Simulation summary

compound, functional, remark, result
"a-Si-Mg-O-N (cation ratio Si:Mg = 87:13, N/(N+O) = 0.58)", r²SCAN+rVV10, a learned potential made the glass, mean Born charge (Mg) 2.09 e; mean Born charge (N) -2.24 e; mean Born charge (O) -1.91 e; mean Born charge (Si) 3.21 e
a-NbGaTiOx (Nb:Ga:Ti = 78:15:7), r²SCAN+rVV10, a learned potential made the glass; the cells have voids, mean Born charge (Ga) 3.60 e; mean Born charge (Nb) 6.15 e; mean Born charge (O) -2.46 e; mean Born charge (Ti) 4.95 e
"a-Si₀.₅₈₁N₀.₄₁₉:H (26 at.% H, density 2.495 g/cm³)", r²SCAN+rVV10, a learned potential made the glass, mean Born charge (H) -0.46 e; mean Born charge (N) -2.78 e; mean Born charge (Si) 2.26 e
amorphous Zn53In47 oxide, r²SCAN+rVV10, a learned potential made the glass, mean Born charge (In) 3.20 e; mean Born charge (O) -2.12 e; mean Born charge (Zn) 2.12 e
a-Zr₀.₄₈La₀.₂₆Si₀.₁₄Ti₀.₁₂Ox, r²SCAN+rVV10, a learned potential made the glass, mean Born charge (La) 4.28 e; mean Born charge (O) -2.43 e; mean Born charge (Si) 3.38 e; mean Born charge (Ti) 4.63 e; mean Born charge (Zr) 4.99 e
a-B₀.₆₆Al₀.₂₄Ba₀.₁Ox, r²SCAN+rVV10, a learned potential made the glass, mean Born charge (Al) 2.74 e; mean Born charge (B) 2.15 e; mean Born charge (Ba) 2.63 e; mean Born charge (O) -1.61 e
amorphous Nb33Al29Ti20Ge18 oxide, r²SCAN+rVV10, a learned potential made the glass, mean Born charge (Al) 3.18 e; mean Born charge (Ge) 3.82 e; mean Born charge (Nb) 5.63 e; mean Born charge (O) -2.18 e; mean Born charge (Ti) 4.70 e
amorphous La46Hf31Al23 oxide, r²SCAN+rVV10, a learned potential made the glass, mean Born charge (Al) 2.75 e; mean Born charge (Hf) 4.67 e; mean Born charge (La) 4.12 e; mean Born charge (O) -2.40 e
a-B₀.₆Li₀.₂₅Si₀.₁₅Ox, r²SCAN+rVV10, a learned potential made the glass, mean Born charge (B) 2.21 e; mean Born charge (Li) 1.07 e; mean Born charge (O) -1.57 e; mean Born charge (Si) 3.21 e
a-Ga₀.₄₃Sn₀.₂₆In₀.₂₅W₀.₀₆Ox, r²SCAN+rVV10, a learned potential made the glass, mean Born charge (Ga) 3.05 e; mean Born charge (In) 3.35 e; mean Born charge (O) -2.07 e; mean Born charge (Sn) 4.07 e; mean Born charge (W) 5.80 e
"a-Ge–P–Se–S (39 at.% Ge, 12 at.% P, 27 at.% Se and 22 at.% S)", r²SCAN+rVV10, a learned potential made the glass, mean Born charge (Ge) 2.30 e; mean Born charge (P) -0.46 e; mean Born charge (S) -1.91 e; mean Born charge (Se) -1.58 e
"a-Ga–Ge–Sb–Se (6 at.% Ga, 25 at.% Ge, 14 at.% Sb and 55 at.% Se)", r²SCAN+rVV10, a learned potential made the glass, mean Born charge (Ga) 2.62 e; mean Born charge (Ge) 2.19 e; mean Born charge (Sb) 2.64 e; mean Born charge (Se) -1.95 e
a-Si₀.₃₆Ca₀.₃₅Al₀.₂₉Ox, r²SCAN+rVV10, a learned potential made the glass, mean Born charge (Al) 2.64 e; mean Born charge (Ca) 2.35 e; mean Born charge (O) -1.79 e; mean Born charge (Si) 3.04 e
a-Al₀.₅₁Ti₀.₄₉Ox, r²SCAN+rVV10, a learned potential made the glass, mean Born charge (Al) 3.11 e; mean Born charge (O) -2.24 e; mean Born charge (Ti) 4.69 e
a-Ta₀.₅₅Al₀.₄₅Ox, r²SCAN+rVV10, a learned potential made the glass, mean Born charge (Al) 3.17 e; mean Born charge (O) -2.19 e; mean Born charge (Ta) 5.58 e